Calculated properties

a hexagonal TaB2(0001)/fluorite CaF2(111) stack, coincidence cell 3 was studied in r2SCAN+rVV10, where its shortest interatomic distance across the interface equals 2.07 angstrom and its potential step due to the interface dipole equals 2.13 eV.
Within r2SCAN+rVV10, a cubic LaSe(100)/monoclinic Bi2Se3O10(110) stack is found to have a shortest interatomic distance across the interface of 2.25 angstrom and a potential step due to the interface dipole of -1.58 eV.
a tetragonal SrGa4(101)/rhombohedral RbErO2(0001) stack was studied in r2SCAN+rVV10, where its shortest interatomic distance across the interface equals 3.57 angstrom and its potential step due to the interface dipole equals 3.02 eV.
an orthorhombic PtSi(101)/cubic ZnSe(110) stack was studied in r2SCAN+rVV10, where its shortest interatomic distance across the interface equals 2.50 angstrom and its potential step due to the interface dipole equals -0.01 eV.
Within r2SCAN+rVV10, a cubic NiAl(110)/hexagonal InGaO3(11-20) stack is found to have a shortest interatomic distance across the interface of 1.79 angstrom and a potential step due to the interface dipole of 1.08 eV.
Within r2SCAN+rVV10, Pm-3m TiIr3(110) on I-42d CuAlS2(110) is found to have a shortest interatomic distance across the interface of 2.25 angstrom and a potential step due to the interface dipole of -0.0659 eV.
a tetragonal W5Si3(110)/cubic BaF2(110) stack was studied in r2SCAN+rVV10, where its shortest interatomic distance across the interface equals 2.02 angstrom and its potential step due to the interface dipole equals 2.36 eV.
Fm-3m ScSb(100) on Pbcn AlTaO4(010) was studied in r2SCAN+rVV10, where its shortest interatomic distance across the interface equals 2.21 angstrom and its potential step due to the interface dipole equals 0.975 eV.